First-principles data

Within PBE0, half-Heusler TiCoSb is found to have an elastic constant C33 of 308 GPa, an elastic constant C44 of 78.7 GPa and an elastic constant C66 of 78.7 GPa.